| formula | symmetry | method | unit cell volume (3 atoms) [Å³] |
|---|---|---|---|
| hexagonal Ti | P6/mmm | GFN1-xTB (tight binding) | 54.79 |